First-principles data

crystal; space group; functional; result
FeNi3GaAl3; P4mm; PBE; "unit cell volume 96.79 Å³; number of formula units Z 1"
C32H37BrO5; P1; r2SCAN+rVV10; "unit-cell volume (75 atoms) 670.5 Å³; volume per atom 8.940 Å³"